Computed values

BaCuO2 (Cmcm)
functional: r2SCAN and HSE06
clamped-ion dielectric permittivity ε(∞): 4.06
ionic dielectric constant ε_ion: 18.5
real part of the refractive index: 2.01
n_max − n_min: 0.223
reflectivity below the band gap: 0.113
clamped-ion polarisability: 7.81 Å³ per formula unit

AgPF6 (Fm-3m)
functional: r2SCAN
remark: has imaginary modes
clamped-ion dielectric permittivity ε(∞): 1.83
real part of the refractive index: 1.35
n_max − n_min: 0.000
reflectivity below the band gap: 0.023
clamped-ion polarisability: 7.00 Å³ per formula unit
wavenumber of the highest-lying longitudinal polar phonon: 894 cm-1

Ba1 Ga2 S2 Te2 (Cccm, no. 66)
functional: HSE06
clamped-ion dielectric permittivity ε(∞): 5.75
real part of the refractive index: 2.40
n_max − n_min: 0.472
reflectivity below the band gap: 0.169
clamped-ion polarisability: 31.6 Å³ per formula unit

SrCaN2 (C2/m)
functional: r2SCAN and HSE06
clamped-ion dielectric permittivity ε(∞): 5.51
ionic dielectric constant ε_ion: 6.29
real part of the refractive index: 2.35
n_max − n_min: 0.288
reflectivity below the band gap: 0.162
clamped-ion polarisability: 11.4 Å³ per formula unit